Q: What does HSE06 give for stannite Cu2ZnSiTe4 (I-42m, #121)?
A: The conventional cell volume is 430.1 Å³ and the number of atoms in the cell is 16.

Q: What does MACE-MPA-0 (machine-learned potential) give for Cu2MgCl4 (I-42m, #121)?
A: The unit cell volume (14 atoms) is 338.3 Å³.

Q: What does PBEsol give for Cd8SeTe7 (Pmm2, #25)?
A: The unit cell volume is 533.8 Å³ and the number of formula units Z is 1.

Task: estimate the HSE06 result for K3AuSe2 (R-3c, #167).
Answer: conventional cell volume (hexagonal axes, Z = 6) 1281 Å³

Q: What does r2SCAN give for Mg2RuH4 (Cmcm, #63)?
A: The unit cell volume (Z = 4) is 280.6 Å³.

Task: estimate the PBEsol result for KBiTi2O6 (P4mm).
Answer: conventional cell volume (10 atoms) 123.9 Å³

Task: estimate the PBEsol result for Ba8Sn3GeP8 (P1, #1).
Answer: conventional cell volume 599.6 Å³, number of formula units Z 1 and volume per atom 29.98 Å³

Task: estimate the r2SCAN result for BaPb3S4 (Cmmm, #65).
Answer: volume of the conventional unit cell (16 atoms) 451.9 Å³ and volume per atom 28.24 Å³

Task: estimate the PBEsol result for K2CaMgAs2 (P-4m2, #115).
Answer: unit cell volume (6 atoms) 175.4 Å³ and volume per atom 29.24 Å³

Q: What does r2SCAN give for Ca8Li6AlCd (Cmmm, #65)?
A: The unit cell volume (32 atoms) is 959.1 Å³.

Task: estimate the r²SCAN+rVV10 result for Ag2InRhF8 (P2, #3).
Answer: conventional cell volume 174.5 Å³ and number of atoms in the cell 12

Task: estimate the r2SCAN result for Ba2TiSiP4 (I-4, #82).
Answer: unit cell volume 425.1 Å³ and number of atoms in the cell 16

Q: What does SevenNet-0 (machine-learned potential) give for ordered Zr0.8Ti0.2N (C2/m, #12)?
A: The volume of the conventional unit cell is 275.4 Å³ and the number of atoms in the cell is 20.

Q: What does r²SCAN+U give for Tl2CuO4 (I41/a, #88)?
A: The conventional cell volume (28 atoms) is 405.7 Å³.

Q: What does PBEsol give for RuCo3Ni (R3m, #160)?
A: The unit-cell volume (hexagonal axes) is 166.9 Å³ and the number of atoms in the cell is 15.

Q: What does r²SCAN+rVV10 give for SrCd2Cl6 (P-31m, #162)?
A: The unit-cell volume is 243.2 Å³ and the number of formula units Z is 1.